Calculated properties

r2SCAN meta-GGA run on gallium oxide bromide (GaOBr) in No. 59 finished: magnetic moment per atom = 0.00 μB per atom
HSEsol run on Ba2ZnS3 in No. 63 finished: magnetic moment per atom = 0.00 μB per atom
r2SCAN+rVV10 run on CsZn2Cl5 in No. 157 finished: magnetic moment per atom = 0.00 μB per atom
r2SCAN+rVV10 run on PbSn2F6 in P1 finished: magnetic moment per atom = 0.00 μB per atom
r2SCAN meta-GGA run on NaLiCa2F6 in No. 146 finished: magnetic moment per atom = 0.00 μB per atom
r2SCAN+rVV10 run on PO2Br in No. 9 finished: magnetic moment per atom = 0.00 μB per atom
r2SCAN meta-GGA run on CsBrCl4 in No. 12 finished: magnetic moment per atom = 0.00 μB per atom
r2SCAN+U+rVV10 run on LiMnTiCl6 in P312 finished: magnetic moment per atom = 0.00 μB per atom
r2SCAN meta-GGA run on Fe5O8 in C2 finished: magnetic moment per atom = 0.00 μB per atom
r2SCAN meta-GGA run on BaZnSn in No. 194 finished: magnetic moment per atom = 0.00 μB per atom
r2SCAN meta-GGA run on Sc2Be3C3 in No. 156 finished: magnetic moment per atom = 0.00 μB per atom
r2SCAN meta-GGA run on yttrium platinum borocarbide (YPt2B2C) in No. 139 finished: magnetic moment per atom = 0.00 μB per atom
r2SCAN+rVV10 run on SrCu2Si2 in No. 139 finished: magnetic moment per atom = 0.00 μB per atom
r2SCAN+U run on Na2CuMnF6 in No. 14 finished: magnetic moment per atom = 0.40 μB per atom
r2SCAN meta-GGA run on gallium antimonate (GaSbO4) in No. 65 finished: magnetic moment per atom = 0.00 μB per atom
r2SCAN+rVV10 run on NaCuPdBr6 in R3 finished: magnetic moment per atom = 0.00 μB per atom
DFT (PBE) run on CeNi5Si3 in No. 63 finished: magnetic moment per atom = 0.08 μB per atom
r2SCAN meta-GGA run on RbLiSiO3 in No. 9 finished: magnetic moment per atom = 0.00 μB per atom
r2SCAN meta-GGA run on YbMgSi in No. 62 finished: magnetic moment per atom = 0.00 μB per atom
r2SCAN+U run on Na2Cu2Mn3O10 in No. 12 (remark: the magnetic order is undecided) finished: magnetic moment per atom = 0.29 μB per atom
r2SCAN+U run on Ti6O11 in No. 38 finished: magnetic moment per atom = 0.06 μB per atom
r2SCAN+rVV10 run on NdSnSb3 in No. 12 (remark: 4f moments left out) finished: magnetic moment per atom = 0.00 μB per atom
r2SCAN+rVV10 run on RbBaScBr6 in P21 finished: magnetic moment per atom = 0.00 μB per atom
r2SCAN+rVV10 run on K2NiCl6 in No. 225 finished: magnetic moment per atom = 0.00 μB per atom